First-principles data

- tetragonal CrBa2O3F [P4/nmm]: HSE06 volume of the unit cell (14 atoms) 217.7 Å³, volume per atom 15.55 Å³
- cubic CsAu [Pm-3m]: PBE volume of the unit cell (2 atoms) 84.10 Å³, volume per atom 42.05 Å³
- rhombohedral Rh2Sr3 [R-3]: r²SCAN volume of the unit cell (hexagonal axes, 45 atoms) 1324 Å³, volume per atom 29.43 Å³
- hexagonal Al3BC3 [P63cm]: r²SCAN volume of the unit cell 478.0 Å³, number of atoms in the cell 42
- monoclinic PdB3 [C2/m]: r²SCAN volume of the unit cell 281.9 Å³, number of atoms in the cell 32
- monoclinic Cd3Tl2Te4 [C2/c]: r2SCAN+rVV10 volume of the unit cell 1220 Å³, number of atoms in the cell 36
- orthorhombic ZnHgBeS3 [Imm2]: LDA volume of the unit cell (Z = 2) 224.6 Å³
- ScNb3Co8 [R3m]: MACE-MPA-0 (machine-learned potential) volume of the unit cell (hexagonal axes) 468.0 Å³, number of formula units Z 3
- orthorhombic NbTaMgO4 [Pmma]: HSE06 volume of the unit cell 154.8 Å³, number of formula units Z 2
- ellisite (Tl3AsS3) [R3m]: PET-OMAD-S (machine-learned potential) volume of the unit cell (hexagonal axes) 537.1 Å³, number of atoms in the cell 21
- tetragonal GaB4P4Sb [I-4]: PBEsol volume of the unit cell (20 atoms) 282.1 Å³
- monoclinic ClBr [P21/c]: PET-OMAD-S+D3(BJ) (machine-learned potential) volume of the unit cell (Z = 4) 220.9 Å³
- Hg6Se3TeS2 [P2]: PBEsol volume of the unit cell 308.0 Å³, number of formula units Z 1
- orthorhombic IrMo [Pnma]: r²SCAN volume of the unit cell 237.0 Å³, number of atoms in the cell 16, volume per atom 14.81 Å³
- tetragonal B3P2Sb [P-4m2]: HSE06 volume of the unit cell 162.1 Å³, number of formula units Z 2, volume per atom 13.50 Å³
- triclinic Fe4AsP3Se4 [P1]: PBEsol volume of the unit cell (12 atoms) 173.5 Å³
- Ga4Al3As7 [R3]: MACE-MPA-0 (machine-learned potential) volume of the unit cell (hexagonal axes) 988.3 Å³, number of atoms in the cell 42
- tetragonal Co9WTa2 [P4/mmm]: r²SCAN volume of the unit cell (12 atoms) 139.9 Å³, volume per atom 11.66 Å³
- hexagonal Ni7Zr [P-6m2]: r²SCAN volume of the unit cell (Z = 1) 93.56 Å³
- orthorhombic GaTi6C4 [Cmcm]: r²SCAN volume of the unit cell 525.8 Å³, number of atoms in the cell 44
- monoclinic MnCa3O4 [C2/m]: r2SCAN+U volume of the unit cell (32 atoms) 418.2 Å³, volume per atom 13.07 Å³
- cubic Rh4ZrHf [F-43m]: r²SCAN volume of the unit cell (24 atoms) 390.1 Å³
- trigonal Re2SSeTe2 [P3m1]: rev-vdW-DF2 volume of the unit cell 129.1 Å³, number of formula units Z 1, volume per atom 21.51 Å³
- zinc-blende ZnO: PBE volume of the unit cell (Z = 4) 99.18 Å³, volume per atom 12.40 Å³
- hexagonal BeScSi [P63/mmc]: PBE volume of the unit cell 90.24 Å³, number of atoms in the cell 6
- monoclinic HfGdF7 [P21]: r2SCAN+rVV10 volume of the unit cell (Z = 2) 277.2 Å³
- rhombohedral Sr3As2O8 [R-3m]: r²SCAN volume of the unit cell (hexagonal axes) 542.5 Å³, number of atoms in the cell 39, volume per atom 13.91 Å³
- tetragonal GaSc2C2 [I4/mmm]: AM05 volume of the unit cell (Z = 2) 134.2 Å³, volume per atom 13.42 Å³
- rhombohedral LaRbKCsI6 [R3]: SevenNet-0 (machine-learned potential) volume of the unit cell (hexagonal axes, 30 atoms) 1741 Å³
- orthorhombic FeMo2B2 [Pmc21]: PBE volume of the unit cell 104.8 Å³, number of atoms in the cell 10
- tetragonal PtSrGe3 [I4mm]: PET-OMat-S (machine-learned potential) volume of the unit cell 211.5 Å³, number of formula units Z 2
- cubic NbHfF6 [Fm-3m]: CHGNet 0.3.0 (machine-learned potential) volume of the unit cell (32 atoms) 610.3 Å³, volume per atom 19.07 Å³